First-principles data

We ran r²SCAN+rVV10 and r²SCAN on CdZnSe2 (cadmium zinc selenide) (Pmn21) and found that its electron polaron coupling constant α is 0.389, its conduction-band polaron binding energy is 11 meV, its electron polaron mass is 0.12 m_0, its dimensionless Fröhlich hole–phonon coupling constant is 0.912, its hole-polaron binding energy Eb is 25 meV and its effective longitudinal optical phonon frequency is 27 meV.